Simulation summary

With r2SCAN, we obtain for AlBaGeH [P3m1] a hole effective mass in the ab plane of 0.54 m₀ and a hole mass parallel to the c-axis of 1.5 m₀.

Calculations on Dy2Mo2O7 [I41/a] with r²SCAN+U yield a hole effective mass in the ab plane of 1.5 m₀ and a hole mass parallel to the c-axis of 4.8 m₀.